First-principles data

BaYAgSe₂S [Cmcm] by r2SCAN+rVV10 → vib. entropy (50 K) 33.6 J/(mol K), vib. entropy (100 K) 93.0 J/(mol K), vib. entropy (200 K) 179.4 J/(mol K), vib. entropy (298 K) 235.8 J/(mol K), vib. entropy (600 K) 337.8 J/(mol K), vib. entropy (1000 K) 414.0 J/(mol K)
YCrTeO₆ [P3̄1c] by r2SCAN+U → vib. entropy (50 K) 7.2 J/(mol K), vib. entropy (100 K) 31.5 J/(mol K), vib. entropy (200 K) 91.8 J/(mol K), vib. entropy (298 K) 149.4 J/(mol K), vib. entropy (600 K) 279.9 J/(mol K), vib. entropy (1000 K) 388.8 J/(mol K)
PbMgF₆ [R3̄] by DFT-r2SCAN → vib. entropy (50 K) 19.2 J/(mol K), vib. entropy (100 K) 60.8 J/(mol K), vib. entropy (200 K) 140.0 J/(mol K), vib. entropy (298 K) 202.4 J/(mol K), vib. entropy (600 K) 328.8 J/(mol K), vib. entropy (1000 K) 428.0 J/(mol K)
Ag₂CuInS₄ [I4̄] by DFT-r2SCAN → vib. entropy (50 K) 51.2 J/(mol K), vib. entropy (100 K) 116.0 J/(mol K), vib. entropy (200 K) 218.4 J/(mol K), vib. entropy (298 K) 289.6 J/(mol K), vib. entropy (600 K) 424.0 J/(mol K), vib. entropy (1000 K) 524.0 J/(mol K)
Ta₂Pt₃S₈ [Pbam] by DFT-r2SCAN → vib. entropy (50 K) 39 J/(mol K), vib. entropy (100 K) 110 J/(mol K), vib. entropy (200 K) 250 J/(mol K), vib. entropy (298 K) 356 J/(mol K), vib. entropy (600 K) 568 J/(mol K), vib. entropy (1000 K) 731 J/(mol K)
SnTeSe [C2/m] by r2SCAN+rVV10 → vib. entropy (50 K) 22.8 J/(mol K), vib. entropy (100 K) 55.5 J/(mol K), vib. entropy (200 K) 100.8 J/(mol K), vib. entropy (298 K) 129.6 J/(mol K), vib. entropy (600 K) 180.9 J/(mol K), vib. entropy (1000 K) 219.0 J/(mol K)
V₂O₃F [Imma] by r2SCAN+U → vib. entropy (50 K) 3.0 J/(mol K), vib. entropy (100 K) 16.2 J/(mol K), vib. entropy (200 K) 57.6 J/(mol K), vib. entropy (298 K) 97.2 J/(mol K), vib. entropy (600 K) 186.0 J/(mol K), vib. entropy (1000 K) 258.6 J/(mol K)
LaPO4 [P6222] by DFT-r2SCAN → vib. entropy (50 K) 9.0 J/(mol K), vib. entropy (100 K) 32.4 J/(mol K), vib. entropy (200 K) 78.0 J/(mol K), vib. entropy (298 K) 114.6 J/(mol K), vib. entropy (600 K) 196.8 J/(mol K), vib. entropy (1000 K) 266.4 J/(mol K) [expt.: LaPO4 (monazite, P21/c): standard entropy = 108.7 J/(mol K) (298 K)]
BaNi₃FeO₈ [C2/m] by r2SCAN+U → vib. entropy (50 K) 18 J/(mol K), vib. entropy (100 K) 53 J/(mol K), vib. entropy (200 K) 138 J/(mol K), vib. entropy (298 K) 220 J/(mol K), vib. entropy (600 K) 410 J/(mol K), vib. entropy (1000 K) 566 J/(mol K)
monoclinic silicon diphosphate (SiP2O7) [P2₁/c] by DFT-r2SCAN → vib. entropy (50 K) 3 J/(mol K), vib. entropy (100 K) 19 J/(mol K), vib. entropy (200 K) 65 J/(mol K), vib. entropy (298 K) 113 J/(mol K), vib. entropy (600 K) 237 J/(mol K), vib. entropy (1000 K) 349 J/(mol K)
Pb₆SeS₅ [C2/m] by r2SCAN+rVV10 → vib. entropy (50 K) 121 J/(mol K), vib. entropy (100 K) 260 J/(mol K), vib. entropy (200 K) 444 J/(mol K), vib. entropy (298 K) 558 J/(mol K), vib. entropy (600 K) 764 J/(mol K), vib. entropy (1000 K) 917 J/(mol K)
V₃O₇ (trivanadium heptaoxide) [C2/c] by r2SCAN+U → vib. entropy (50 K) 9 J/(mol K), vib. entropy (100 K) 38 J/(mol K), vib. entropy (200 K) 109 J/(mol K), vib. entropy (298 K) 172 J/(mol K), vib. entropy (600 K) 315 J/(mol K), vib. entropy (1000 K) 433 J/(mol K)
filled skutterudite LaFe₄P₁₂ by DFT-r2SCAN → vib. entropy (50 K) 10 J/(mol K), vib. entropy (100 K) 56 J/(mol K), vib. entropy (200 K) 201 J/(mol K), vib. entropy (298 K) 330 J/(mol K), vib. entropy (600 K) 598 J/(mol K), vib. entropy (1000 K) 809 J/(mol K)
Cu₄HfTe₄ [I4̄2m] by r2SCAN+rVV10 → vib. entropy (50 K) 55.8 J/(mol K), vib. entropy (100 K) 149.4 J/(mol K), vib. entropy (200 K) 283.5 J/(mol K), vib. entropy (298 K) 368.1 J/(mol K), vib. entropy (600 K) 522.0 J/(mol K), vib. entropy (1000 K) 636.3 J/(mol K)
EuCuSeF [P4/nmm] by DFT-r2SCAN → vib. entropy (50 K) 23.2 J/(mol K), vib. entropy (100 K) 61.2 J/(mol K), vib. entropy (200 K) 117.2 J/(mol K), vib. entropy (298 K) 154.4 J/(mol K), vib. entropy (600 K) 222.0 J/(mol K), vib. entropy (1000 K) 272.8 J/(mol K)
KLiBeF₄ [P6₃] by DFT-r2SCAN → vib. entropy (50 K) 19.6 J/(mol K), vib. entropy (100 K) 55.3 J/(mol K), vib. entropy (200 K) 116.9 J/(mol K), vib. entropy (298 K) 165.9 J/(mol K), vib. entropy (600 K) 270.2 J/(mol K), vib. entropy (1000 K) 354.2 J/(mol K)
SrMgP₃O₂N₅ [P2₁/c] by DFT-r2SCAN → vib. entropy (50 K) 10 J/(mol K), vib. entropy (100 K) 37 J/(mol K), vib. entropy (200 K) 103 J/(mol K), vib. entropy (298 K) 166 J/(mol K), vib. entropy (600 K) 319 J/(mol K), vib. entropy (1000 K) 456 J/(mol K)
ZnTe [P6422] by r2SCAN+rVV10 → vib. entropy (50 K) 14.0 J/(mol K), vib. entropy (100 K) 35.4 J/(mol K), vib. entropy (200 K) 65.2 J/(mol K), vib. entropy (298 K) 84.2 J/(mol K), vib. entropy (600 K) 118.4 J/(mol K), vib. entropy (1000 K) 143.8 J/(mol K) [expt.: ZnTe (F-43m): standard entropy = 82.12 J/(mol K) (298 K, from fit to measured heat capacities, calorimetry)]
orthorhombic iron tetraboride (FeB4) by DFT-r2SCAN → vib. entropy (50 K) 0.5 J/(mol K), vib. entropy (100 K) 5.0 J/(mol K), vib. entropy (200 K) 24.0 J/(mol K), vib. entropy (298 K) 48.0 J/(mol K), vib. entropy (600 K) 112.0 J/(mol K), vib. entropy (1000 K) 169.5 J/(mol K)
Magnéli phase tetravanadium heptoxide (V4O7) by r2SCAN+U → vib. entropy (50 K) 4 J/(mol K), vib. entropy (100 K) 26 J/(mol K), vib. entropy (200 K) 99 J/(mol K), vib. entropy (298 K) 170 J/(mol K), vib. entropy (600 K) 333 J/(mol K), vib. entropy (1000 K) 466 J/(mol K) [expt.: standard entropy = 218 J/(mol K) (298 K)]
BiCdSe₂Br [Pnma] by r2SCAN+rVV10 → vib. entropy (50 K) 44.0 J/(mol K), vib. entropy (100 K) 102.0 J/(mol K), vib. entropy (200 K) 178.5 J/(mol K), vib. entropy (298 K) 226.5 J/(mol K), vib. entropy (600 K) 312.5 J/(mol K), vib. entropy (1000 K) 376.0 J/(mol K)
Ba₃Sc₂O₅F₂ [I4/mmm] by DFT-r2SCAN → vib. entropy (50 K) 30 J/(mol K), vib. entropy (100 K) 98 J/(mol K), vib. entropy (200 K) 224 J/(mol K), vib. entropy (298 K) 319 J/(mol K), vib. entropy (600 K) 511 J/(mol K), vib. entropy (1000 K) 660 J/(mol K)
Cd₂Sn₂SbP₃ [C2] by r2SCAN+rVV10 → vib. entropy (50 K) 48.0 J/(mol K), vib. entropy (100 K) 113.6 J/(mol K), vib. entropy (200 K) 216.0 J/(mol K), vib. entropy (298 K) 286.4 J/(mol K), vib. entropy (600 K) 420.8 J/(mol K), vib. entropy (1000 K) 520.8 J/(mol K)
BaCoOsO₆ [P312] by r2SCAN+U → vib. entropy (50 K) 20.7 J/(mol K), vib. entropy (100 K) 54.9 J/(mol K), vib. entropy (200 K) 122.4 J/(mol K), vib. entropy (298 K) 181.8 J/(mol K), vib. entropy (600 K) 314.1 J/(mol K), vib. entropy (1000 K) 422.1 J/(mol K)
CsEr₂Ag₃Te₅ [Cmcm] by r2SCAN+rVV10 → vib. entropy (50 K) 117 J/(mol K), vib. entropy (100 K) 257 J/(mol K), vib. entropy (200 K) 432 J/(mol K), vib. entropy (298 K) 539 J/(mol K), vib. entropy (600 K) 728 J/(mol K), vib. entropy (1000 K) 868 J/(mol K)
melilite-type Pr₂Be₂GeO₇ by DFT-r2SCAN → vib. entropy (50 K) 10 J/(mol K), vib. entropy (100 K) 44 J/(mol K), vib. entropy (200 K) 125 J/(mol K), vib. entropy (298 K) 198 J/(mol K), vib. entropy (600 K) 367 J/(mol K), vib. entropy (1000 K) 510 J/(mol K)
Ag₃NbSe₄ [P4̄3m] by r2SCAN+rVV10 → vib. entropy (50 K) 65.6 J/(mol K), vib. entropy (100 K) 143.2 J/(mol K), vib. entropy (200 K) 256.0 J/(mol K), vib. entropy (298 K) 329.6 J/(mol K), vib. entropy (600 K) 465.6 J/(mol K), vib. entropy (1000 K) 567.2 J/(mol K)
La₂NTeF [I4̄m2] by DFT-r2SCAN → vib. entropy (50 K) 23.0 J/(mol K), vib. entropy (100 K) 61.5 J/(mol K), vib. entropy (200 K) 121.5 J/(mol K), vib. entropy (298 K) 164.0 J/(mol K), vib. entropy (600 K) 246.0 J/(mol K), vib. entropy (1000 K) 308.5 J/(mol K)
2H delafossite silver aluminium oxide (AgAlO2) by DFT-r2SCAN → vib. entropy (50 K) 4.8 J/(mol K), vib. entropy (100 K) 17.2 J/(mol K), vib. entropy (200 K) 44.8 J/(mol K), vib. entropy (298 K) 70.4 J/(mol K), vib. entropy (600 K) 128.8 J/(mol K), vib. entropy (1000 K) 177.2 J/(mol K)
La₂CuSnO₆ [P2₁/m] by DFT-r2SCAN → vib. entropy (50 K) 17 J/(mol K), vib. entropy (100 K) 62 J/(mol K), vib. entropy (200 K) 155 J/(mol K), vib. entropy (298 K) 231 J/(mol K), vib. entropy (600 K) 387 J/(mol K), vib. entropy (1000 K) 510 J/(mol K)
TiVO₄ [C2/m] by r2SCAN+U → vib. entropy (50 K) 3.0 J/(mol K), vib. entropy (100 K) 18.0 J/(mol K), vib. entropy (200 K) 58.8 J/(mol K), vib. entropy (298 K) 97.2 J/(mol K), vib. entropy (600 K) 184.2 J/(mol K), vib. entropy (1000 K) 256.2 J/(mol K)
phenacite-type dilithium tungstate (Li2WO4) by DFT-r2SCAN → vib. entropy (50 K) 14.0 J/(mol K), vib. entropy (100 K) 38.5 J/(mol K), vib. entropy (200 K) 90.3 J/(mol K), vib. entropy (298 K) 135.1 J/(mol K), vib. entropy (600 K) 235.2 J/(mol K), vib. entropy (1000 K) 318.5 J/(mol K) [expt.: standard entropy = 113 J/(mol K) (hexagonal, 298 K)]